Simulation summary

Compound	Space group	Method	Result
C$_{16}$H$_{28}$Co$_2$N$_2$O$_{22}$P$_4$	P$\bar{1}$, #2	r²SCAN+rVV10	elastic stiffness C24 5.8 GPa; elastic stiffness C25 -1.9 GPa; elastic stiffness C26 1.5 GPa; elastic stiffness C34 8.4 GPa; elastic stiffness C35 -16.8 GPa; elastic stiffness C36 -5.5 GPa
Hg3UTe2Cl6	P21/c	r²SCAN+rVV10	elastic stiffness C11 26.6 GPa; elastic stiffness C12 17.4 GPa; elastic stiffness C13 14.2 GPa; elastic stiffness C22 30.5 GPa; elastic stiffness C23 13.4 GPa; elastic stiffness C33 35.6 GPa
C$_6$H$_{10}$N$_8$S$_2$	C2/c, #15	r²SCAN+rVV10	elastic stiffness C11 23.3 GPa; elastic stiffness C12 10.6 GPa; elastic stiffness C13 16.3 GPa; elastic stiffness C22 38.4 GPa; elastic stiffness C23 8.5 GPa; elastic stiffness C33 17.4 GPa
Cr$_2$MgO$_6$	Amm2, #38	r²SCAN+U	elastic stiffness C44 11.4 GPa; elastic stiffness C55 4.8 GPa; elastic stiffness C66 24.1 GPa
double perovskite BiYSr$_2$O$_6$	-	DFT-r2SCAN	elastic stiffness C11 210 GPa; elastic stiffness C12 101 GPa; elastic stiffness C13 79.6 GPa; elastic stiffness C22 219 GPa; elastic stiffness C23 73.8 GPa; elastic stiffness C33 231 GPa
Mn$_3$CaO$_6$	P2$_1$/c, #14	r²SCAN+U	elastic stiffness C46 -2.6 GPa
BaSrAs6	Cm	r²SCAN+rVV10	elastic stiffness C44 17.2 GPa; elastic stiffness C55 30.7 GPa; elastic stiffness C66 31.8 GPa; elastic stiffness C15 -1.1 GPa; elastic stiffness C25 -1.0 GPa; elastic stiffness C35 4.5 GPa
CdMgSi$_2$As$_4$	I$\bar{4}$, #82	DFT-r2SCAN	elastic stiffness C11 105 GPa; elastic stiffness C12 48.2 GPa; elastic stiffness C13 54.2 GPa; elastic stiffness C33 83.3 GPa; elastic stiffness C44 46.9 GPa; elastic stiffness C66 40.9 GPa
Al$_4$RuSr	Pmma, #51	DFT-r2SCAN	elastic stiffness C44 48.0 GPa; elastic stiffness C55 29.6 GPa; elastic stiffness C66 70.6 GPa
YbNiIn2	Cmcm	DFT-r2SCAN	elastic stiffness C44 38.2 GPa; elastic stiffness C55 66.1 GPa; elastic stiffness C66 32.8 GPa
Ca3Ag4Al2	C2/m	DFT-r2SCAN	elastic stiffness C11 73.4 GPa; elastic stiffness C12 43.0 GPa; elastic stiffness C13 38.5 GPa; elastic stiffness C22 104 GPa; elastic stiffness C23 32.3 GPa; elastic stiffness C33 81.7 GPa
C$_{11}$H$_{18}$EuI$_2$N$_4$O$_3$	P$\bar{1}$, #2	r²SCAN+rVV10	elastic stiffness C44 9.6 GPa; elastic stiffness C55 6.1 GPa; elastic stiffness C66 6.3 GPa; elastic stiffness C14 0.7 GPa; elastic stiffness C15 -2.6 GPa; elastic stiffness C16 -1.1 GPa
InAg$_2$Mg	Fm$\bar{3}$m, #225	DFT-r2SCAN	elastic stiffness C11 89.9 GPa; elastic stiffness C12 75.3 GPa; elastic stiffness C44 56.2 GPa
Ba4Hf3TiO12	Amm2	DFT-r2SCAN	elastic stiffness C11 323 GPa; elastic stiffness C12 89.7 GPa; elastic stiffness C13 90.2 GPa; elastic stiffness C22 289 GPa; elastic stiffness C23 86.3 GPa; elastic stiffness C33 278 GPa
AlInZnSe$_4$	I$\bar{4}$, #82	r²SCAN+rVV10	elastic stiffness C11 60.2 GPa; elastic stiffness C12 28.7 GPa; elastic stiffness C13 34.9 GPa; elastic stiffness C33 60.2 GPa; elastic stiffness C44 34.3 GPa; elastic stiffness C66 29.8 GPa
VHf$_3$P$_4$	P3m1, #156	DFT-r2SCAN	elastic stiffness C11 223 GPa; elastic stiffness C12 80.1 GPa; elastic stiffness C13 88.3 GPa; elastic stiffness C33 248 GPa; elastic stiffness C44 131 GPa; elastic stiffness C14 2.7 GPa